First-principles data

r2SCAN+rVV10 run on Sb₂Te₂Se in No. 160 finished: constant-volume heat capacity at 50 K = 73.0 J/(mol K), constant-volume heat capacity at 100 K = 106.5 J/(mol K), constant-volume heat capacity at 200 K = 119.5 J/(mol K), constant-volume heat capacity at 298 K = 122.5 J/(mol K), constant-volume heat capacity at 600 K = 124.0 J/(mol K), constant-volume heat capacity at 1000 K = 124.5 J/(mol K)
r2SCAN+rVV10 run on Bi2Hg3S2Cl8 in C2/m finished: S_vib(50 K) = 122 J/(mol K), S_vib(100 K) = 270 J/(mol K), S_vib(200 K) = 482 J/(mol K), S_vib(298 K) = 620 J/(mol K), S_vib(600 K) = 874 J/(mol K), S_vib(1000 K) = 1064 J/(mol K)
r2SCAN+U+rVV10 run on α-VO(SO₄) finished: S_vib(50 K) = 4.9 J/(mol K), S_vib(100 K) = 23.1 J/(mol K), S_vib(200 K) = 65.8 J/(mol K), S_vib(298 K) = 104.3 J/(mol K), S_vib(600 K) = 195.3 J/(mol K), S_vib(1000 K) = 275.8 J/(mol K) [experiment: VO(SO4) (phase not stated): standard entropy = 26 cal/(mol K) (298 K)]
PBEsol+DMFT run on Co₂NiPt₃ in No. 156 finished: Sommerfeld coefficient = 134.70 mJ/(mol K²)
DFT (PBEsol) run on RhPt₃ in No. 123 finished: min. optical phonon freq. at Γ (imag. as negative) = 84.59 cm-1, αV/3 (300 K) = 8.056 ×10⁻⁶ K⁻¹, Gruneisen gamma at room temperature = 2.467, Cp (300 K) = 102.48 J/(mol K), entropy S at T = 298.15 K = 153.68 J/(mol K)
r2SCAN meta-GGA run on SrPd4Te2 in P42/mnm finished: energy above the convex hull = 47 meV/atom, cohesion energy = 3.95 eV atom⁻¹, DOS at the Fermi level = 0.49 per eV per atom, bare linear specific-heat coefficient γb = 8.05 mJ/(mol K²), calculated density = 8.89 g/cm3, formation energy per atom including spin-orbit coupling = -0.693 eV atom⁻¹
PBEsol+DMFT run on Co₇Sn in No. 225 finished: Sommerfeld coefficient = 120.96 mJ/(mol K²)
r2SCAN meta-GGA run on KZn3(CO3)4 in R32 finished: energy above the convex hull = 62 meV/atom, cohesion energy = 5.01 eV atom⁻¹, DOS at the Fermi level = 0.28 per eV per atom, bare linear specific-heat coefficient γb = 13.2 mJ/(mol K²), calculated density = 3.69 g/cm3
r2SCAN meta-GGA run on Sr₂MgRh₄Sb₃ in No. 115 finished: energy above the convex hull = 13 meV/atom, cohesion energy = 4.24 eV atom⁻¹, DOS at the Fermi level = 0.64 per eV per atom, bare linear specific-heat coefficient γb = 15.1 mJ/(mol K²), calculated density = 7.55 g/cm3, formation energy per atom including spin-orbit coupling = -0.767 eV atom⁻¹
PET-OMat, harmonic, on a structure that the potential relaxed and DFT didn't run on Zn₂InCrS₅ in No. 156 finished: first phononic band gap edge ratio from a machine-learned interatomic potential (upper/lower, 1 when there is no gap) = 1, vibrational zero-point energy calculated with a machine learning force field = 38.3 meV/atom, MLIP vibrational entropy S_vib at 298 K = 267.3 J/(mol K)
r2SCAN meta-GGA run on YSc₂Hf in No. 160 finished: energy above the convex hull = 104 meV/atom, cohesion energy = 4.53 eV atom⁻¹, DOS at the Fermi level = 0.83 per eV per atom, bare linear specific-heat coefficient γb = 7.80 mJ/(mol K²), calculated density = 5.69 g/cm3, formation energy per atom including spin-orbit coupling = 0.099 eV atom⁻¹
r2SCAN meta-GGA run on CdSiP₂ chalcopyrite finished: αV/3 (300 K) = 4.668 ×10⁻⁶ K⁻¹, Gruneisen gamma at room temperature = 0.706, Cp (300 K) = 85.20 J/(mol K), entropy S at T = 298.15 K = 105.24 J/(mol K) [experiment: linear thermal expansion coefficient = 11 10⁻⁶/K (along a, 300 to 570 K), standard entropy = 122.2 J/(mol K)]
PBEsol+DMFT run on HfNbSi4C6 in Cm finished: Sommerfeld coefficient = 15.17 mJ/(mol K²)
r2SCAN meta-GGA run on Ca₅Au₂In in No. 140 finished: energy above the convex hull = 0.0 meV/atom, cohesion energy = 3.12 eV atom⁻¹, DOS at the Fermi level = 0.54 per eV per atom, bare linear specific-heat coefficient γb = 10.16 mJ/(mol K²), calculated density = 5.01 g/cm3, formation energy per atom including spin-orbit coupling = -0.676 eV atom⁻¹
PBEsol+DMFT run on Mn₃Fe₅ in No. 166 (remark: not the ground state) finished: Sommerfeld coefficient = 54.792 mJ/(mol K²)
r2SCAN+rVV10 run on Cd₂GeSiAs₄ in No. 82 finished: S_vib(50 K) = 42.4 J/(mol K), S_vib(100 K) = 105.6 J/(mol K), S_vib(200 K) = 208.0 J/(mol K), S_vib(298 K) = 279.2 J/(mol K), S_vib(600 K) = 412.8 J/(mol K), S_vib(1000 K) = 513.6 J/(mol K)
r2SCAN+rVV10 run on BaTaP in No. 129 finished: energy above the convex hull = 131 meV/atom, cohesion energy = 5.58 eV atom⁻¹, DOS at the Fermi level = 0.31 per eV per atom, bare linear specific-heat coefficient γb = 2.16 mJ/(mol K²), calculated density = 6.79 g/cm3, formation energy per atom including spin-orbit coupling = -0.872 eV atom⁻¹
PBEsol+DMFT run on NbCo3Si4 in R3 finished: Sommerfeld coefficient = 18.728 mJ/(mol K²)
r2SCAN meta-GGA run on Ba2Sr2Cu in P4/mmm finished: energy above the convex hull = 66 meV/atom, cohesion energy = 2.29 eV atom⁻¹, DOS at the Fermi level = 0.91 per eV per atom, bare linear specific-heat coefficient γb = 10.65 mJ/(mol K²), calculated density = 3.38 g/cm3
r2SCAN meta-GGA run on Y₂Fe₁₄B in No. 136 finished: energy above the convex hull = 0.0 meV/atom, cohesion energy = 4.78 eV atom⁻¹, DOS at the Fermi level = 0.34 per eV per atom, bare linear specific-heat coefficient γb = 13.6 mJ/(mol K²), calculated density = 7.06 g/cm3 [experiment: Sommerfeld coefficient = 86 mJ/(mol K²) (low-temperature specific heat), density = 7 g/cm³ (tetragonal)]
r2SCAN meta-GGA run on Y₂MgNi₂ in No. 71 finished: energy above the convex hull = 27 meV/atom, cohesion energy = 4.15 eV atom⁻¹, DOS at the Fermi level = 0.69 per eV per atom, bare linear specific-heat coefficient γb = 8.10 mJ/(mol K²), calculated density = 5.33 g/cm3
r2SCAN meta-GGA run on Cu₂AlBS₄ in No. 82 finished: constant-volume heat capacity at 50 K = 33.6 J/(mol K), constant-volume heat capacity at 100 K = 78.4 J/(mol K), constant-volume heat capacity at 200 K = 136.8 J/(mol K), constant-volume heat capacity at 298 K = 164.0 J/(mol K), constant-volume heat capacity at 600 K = 188.8 J/(mol K), constant-volume heat capacity at 1000 K = 196.0 J/(mol K)
r2SCAN meta-GGA run on Ca₃Ga₁₁ in No. 71 finished: energy above the convex hull = 48 meV/atom, cohesion energy = 3.07 eV atom⁻¹, DOS at the Fermi level = 0.33 per eV per atom, bare linear specific-heat coefficient γb = 11.1 mJ/(mol K²), calculated density = 5.36 g/cm3
r2SCAN meta-GGA run on Sc₄Ir₂Au in No. 166 finished: energy above the convex hull = 21 meV/atom, cohesion energy = 5.75 eV atom⁻¹, DOS at the Fermi level = 0.45 per eV per atom, bare linear specific-heat coefficient γb = 7.42 mJ/(mol K²), calculated density = 9.39 g/cm3, formation energy per atom including spin-orbit coupling = -0.931 eV atom⁻¹